Calculated properties

crystal; space group; system; theory; remark; result
La8RuAl2; C2/m; -; r2SCAN; -; "elastic tensor component C44 13.7 GPa; elastic tensor component C55 18.1 GPa; elastic tensor component C66 22.6 GPa; elastic tensor component C15 -4.9 GPa; elastic tensor component C25 6.7 GPa; elastic tensor component C35 0.8 GPa"
Ni2MnAl; Fm-3m; -; r2SCAN; -; density of electronic states at ε_F 0.77 per eV per atom
FePt4Zn; P4/mmm; -3% biaxial strain in the (001) plane; LDA; -; average volume per atom 13.4 Å^3/atom
Sc4GaC2As; P-6m2; -; r2SCAN; -; "occupation n_3d per Sc atom 1.7; occupation n_4s per Ga atom 1.4; band center ε_4s − E_F of occupied Ga states -5.32 eV; occupation n_4p per Ga atom 2.3; band center ε_4p − E_F of occupied Ga states -1.41 eV; occupation n_2p per C atom 3.5"
copper pyroarsenate (Cu2As2O7); Fdd2; -; r²SCAN+U; -; "max. AM spin splitting 0.12 eV; avg. altermagnetic splitting ΔE_avg 0.015 eV; energy gain of the most stable altermagnetic configuration over the lowest non-altermagnetic one 0.0 meV per magnetic atom"
WRh3 contact on 3C-SiC(001); -; -; r²SCAN with HSE06 band edges; this method failed its lab check; "Schottky barrier Φ_n 0.70 eV; Schottky barrier Φ_p 1.53 eV"
Sr2NiAg; P63/mmc; on the lattice of Sr2NiCu; MACE-MPA-0 (machine-learned potential); -; "elastic stiffness constant C44 7.75 GPa; ν_VRH 0.358; polycrystalline longitudinal sound velocity 3.373 km/s; v_t (polycrystal) 1.587 km/s; Debye temperature from elastic constants 169.9 K"
C7H6O4; P-1; -; r²SCAN+rVV10; -; "Bader volume averaged over C sites 9.0 Å3; Bader volume averaged over H sites 4.0 Å3; Bader volume averaged over O sites 15.8 Å3"
ordered Hf0.5Ti0.5PdGe2; P4mm; -; r2SCAN; -; average volume per atom 16.4 Å^3/atom
AgCuInGaTe4; I-4; -; r²SCAN+rVV10; -; "shear modulus G 19.6 GPa; modulus of elasticity in tension 52.1 GPa; Poisson coefficient 0.33; D_calc 6.00 g/cm³; bulk modulus (K) 50.8 GPa; universal elastic anisotropy (A_U) 0.82"
Ba2SrMgSe2S2; P2/m; 2 + 2 superlattice; BEEF-vdW; -; hole effective mass m_h* harmonically averaged over directions 0.578 m0
NpTe2; P4/nmm; -; r²SCAN+rVV10; One compound that might be among its lowest competing phases, Np3Te5 (structure by analogy, space group Pnma, with 32 atoms in its primitive cell), went uncalculated, so the energy above the hull may be too low; energy above the ground-state hull 0.0 meV atom⁻¹
HfSnS3; Pnma; electrons; HSE06 + spin-orbit coupling; -; "thermopower S with 1e+18 carriers/cm³ at 900 K -686 μV K⁻¹; thermopower S with 1e+19 carriers/cm³ at 900 K -488 μV K⁻¹; thermopower S with 1e+20 carriers/cm³ at 900 K -290 μV K⁻¹; thermopower S with 1e+21 carriers/cm³ at 900 K -104 μV K⁻¹"
K6CdTe4; P63mc; -; r²SCAN+rVV10 shifted to the HSE06 gap; -; "long-wavelength refractive index 2.06; high-frequency relative permittivity 4.25; index of refraction at 589 nm 2.22; static electronic birefringence 0.009; double refraction for 589 nm light 0.006; photon energy at which the direct absorption coefficient reaches 1 μm⁻¹ 2.51 eV"
Na4ZrMo4O16; I41/a; -; r2SCAN; -; "first-order pressure coefficient of the electronic gap 13.7 meV/GPa; computed change in band gap per unit volumetric strain -0.74 eV; computed a_V (lowest direct gap) -0.74 eV; bulk modulus (K) 54.2 GPa"
YNi2Si; P63/mmc; -; r2SCAN; -; "electric field gradient (EFG) V_zz at yttrium nuclei -7.49 ×10²¹ V/m²; asymmetry parameter of the electric field gradient at Y 0.00; electric field gradient (EFG) V_zz at nickel nuclei 3.26 ×10²¹ V/m²; asymmetry parameter of the electric field gradient at Ni 0.00; Ni NQCC (absolute value) 12.8 MHz; highest NQR transition frequency for Ni 6.39 MHz"
P substituting for Ge or Si at the SiO2/Si0.5Ge0.5(001) interface; -; 1.62×10¹⁴ per cm²; HSE06; "energies inside the oxide are probably several eV too high; an idealized interface; this method failed its lab check"; "energy for Ge-site substitution in the Si0.5Ge0.5 interior with respect to the main interfacial site 0.25 eV; ΔE (substituting for Ge in Si0.5Ge0.5 atomic layer 2, relative to the main interface site) 0.00 eV; energy for Si-site substitution in the SiO2 interior with respect to the main interfacial site 4.49 eV"
V3Ru7; Immm; -; r2SCAN; -; formation energy per atom -0.12 eV per atom
Rb2Zn2F7; Cmmm; -; r2SCAN; -; "Zn NQCC (absolute value) 6.46 MHz; highest NQR transition frequency for Zn 1.80 MHz"
KCuSe; Cmcm; on the lattice of KCuS; r²SCAN+D3(BJ)-ATM; -; "lowest optical-branch frequency at the BZ center (negative for an imaginary mode) 29.42 cm-1; average high-frequency dielectric constant 4.160; n_avg (long-wavelength limit, mean over directions) 2.039"
chalcopyrite silver aluminum selenide; -; Br substituting for Se (Br_Se), in the growth that favours it most; r²SCAN with HSE06 band edges; further charges may be stable; "ΔE_f(q = +1) with the Fermi energy at the VBM -0.28 eV; ΔE_f(q = -1) with the Fermi energy at the VBM 4.60 eV"
Ni2PtSn; P4/mmm; -; r2SCAN; -; "plasma energy 2.38 eV; RMS Fermi velocity 2.94 ×10⁵ m/s; product of electrical resistivity ρ and carrier mean free path λ 26.2 ×10⁻¹⁶ Ω m²; minimum plasma frequency 2.22 eV; largest intraband plasma frequency 2.46 eV; resistivity–mean free path product along the best axis 26.0 ×10⁻¹⁶ Ω m²"
Ti4PdPt3Ge4; P-43m; -; PBEsol; -; bulk modulus 162 GPa
BaBe2VF8; R-3; -; r²SCAN+U; -; formation energy per atom -3.60 eV per atom
YSn2; Cmcm; -; r2SCAN; -; "shear modulus G 41 GPa; modulus of elasticity in tension 100 GPa"
MgCuAl3; Pnma; -; r2SCAN; -; "imaginary part of the interband dielectric function at 0.5 eV 70; imaginary part of the interband dielectric function at 0.75 eV 65; imaginary part of the interband dielectric function at 1 eV 62; imaginary part of the interband dielectric function at 1.25 eV 62; imaginary part of the interband dielectric function at 1.5 eV 50; imaginary part of the interband dielectric function at 2 eV 41"
Hf4MoZn3; P4/mmm; -; r2SCAN; -; "occupation n_5d per Hf atom 3.4; band center ε_5d − E_F of occupied Hf states -1.82 eV; occupation n_4d per Mo atom 5.5; band center ε_4d − E_F of occupied Mo states -1.61 eV; occupation n_3d per Zn atom 9.9; band center ε_3d − E_F of occupied Zn states -7.24 eV"
Hg3SnZnTe5; R3m; -; PBEsol; -; computed energy band gap 0.00 eV
Nb2Pd3Pt3; Pmmn; 2 + 2 superlattice; r²SCAN+D3(BJ); -; average volume per atom 15.2 Å^3/atom
ScHf2Co4Si4; Immm; -; r2SCAN; -; magnetization M 0.15 μ_B/atom
Ag15InAl16Se24S8; P1; -; HSEsol; -; magnetization M 0.00 μ_B/atom
Ga2GeTe (110); I-42d; Ga-terminated, with GeTe beneath; r²SCAN+rVV10; -; shift of the outer Ga atoms toward the vacuum, relative to the slab midplane -0.57 Å